DFT results

Ge4Ni3PdPt4 (I-42m, no. 121); r2SCAN; volume of the conventional unit cell (24 atoms) 338.1 Å³
Pt2Al (P63/mmc); PBEsol; volume of the conventional unit cell (Z = 2) 87.53 Å³
Co6Pd (I4/mmm, no. 139); PBEsol; volume of the conventional unit cell 155.2 Å³; number of atoms in the cell 14
ordered Si0.5Sn0.5 (Cm, no. 8); PET-OMat-S (machine-learned potential); volume of the conventional unit cell (24 atoms) 729.8 Å³
In2Al3As5 (Imm2); MACE-MPA-0 (machine-learned potential); volume of the conventional unit cell 511.5 Å³; number of atoms in the cell 20; volume per atom 25.58 Å³
Ruddlesden–Popper LaLiO4Ti; PBE; volume of the conventional unit cell 175.1 Å³; number of atoms in the cell 14
Al3Cu (P21/m, no. 11); OFR2; volume of the conventional unit cell 116.2 Å³; number of formula units Z 2
Ni4Ta3 (I4/mmm, no. 139); r2SCAN; volume of the conventional unit cell (Z = 2) 191.9 Å³
BaPbO3 (barium metaplumbate) (Imma, no. 74); r2SCAN; volume of the conventional unit cell (20 atoms) 315.8 Å³
Mg3ZrAg4 (P4/mmm); r2SCAN; volume of the conventional unit cell 148.2 Å³; number of atoms in the cell 8
6H-cadmium iodide (P-3m1, no. 164); LDA; volume of the conventional unit cell 295.6 Å³; number of formula units Z 3; volume per atom 32.84 Å³
GaN2Y (P4/mmm, no. 123); PBE; volume of the conventional unit cell (4 atoms) 51.46 Å³
Au3GeS4 (I-42m); HSE06; volume of the conventional unit cell (Z = 2) 350.0 Å³
ZrGe2SiO8 (C2); MACE-MPA-0 (machine-learned potential); volume of the conventional unit cell (Z = 2) 433.3 Å³
Cs5P5Se12 (P-4, no. 81); optB86b-vdW; volume of the conventional unit cell 1434 Å³; number of atoms in the cell 44; volume per atom 32.59 Å³
Mg30MnNbO32 (P4/mmm, no. 123); r2SCAN+U; volume of the conventional unit cell (64 atoms) 606.7 Å³